DFT results

When MoNi5 (#189) is calculated with r2SCAN meta-GGA, the conventional cell volume is 67.08 Å³ and the number of atoms in the cell is 6.

When MgNiGe2O6 (#14) is calculated with r2SCAN+U, the unit cell volume is 447.6 Å³ and the number of formula units Z is 4.

We ran r2SCAN+U on Ba3HfV2O9 (#5) and found that its volume of the unit cell is 396.0 Å³ and its number of formula units Z is 2.

We ran PET-OMat-S (machine-learned potential) on Zr6AlGaP (#174) and found that its cell volume V is 181.7 Å³ and its number of atoms in the cell is 9.

We ran r2SCAN+U on Ni(HF2)3 (#2) and found that its volume of the conventional unit cell (10 atoms) is 113.9 Å³.

We ran DFT-LDA on FeCoC2O6 (#148) and found that its cell volume V (hexagonal axes, 30 atoms) is 262.8 Å³.

When H4P3O2Cl7 (#1) is calculated with r2SCAN+D4, the conventional cell volume (16 atoms) is 356.3 Å³ and the volume per atom is 22.27 Å³.

We ran r2SCAN meta-GGA on Pd3AuAs8 (#148) and found that its cell volume V (hexagonal axes, 36 atoms) is 674.3 Å³.